Simulation summary

DFT-r2SCAN predicts that Cr3Ni12Al in P4/mmm, #123 has a unit cell volume (Z = 1) of 175.4 Å³ and a volume per atom of 10.96 Å³.
DFT-r2SCAN predicts that YInSe2 in R3m, #160 has a unit cell volume (hexagonal axes, Z = 3) of 346.1 Å³.